Calculations on the (110) M-diniobium pentoxide surface (terminated by 4 O over 3 O) with r2SCAN yield a direction-averaged surface stress (tensile positive) of 3.5 N/m.

With r2SCAN+rVV10, we obtain for RbCuThS3 in Cmcm (at 300 K) a median group velocity of heat-carrying phonons along the direction of lowest thermal conductivity of 1.3 km s⁻¹ and a median relaxation time of heat-carrying phonons along the lowest-κ direction of 24 ps.

With r2SCAN, we obtain for RhCa2SbO6 in P21/c, #14 (at 300 K) a median mean free path Λ of thermal energy carriers of 33 nm, a median group velocity vg of the heat carriers of 3.6 km s⁻¹ and a thermal-conductivity-weighted median phonon lifetime of 8.4 ps.

With r2SCAN, we obtain for CaAg2IrF8 in P2/m a density of 5.96 g/cc.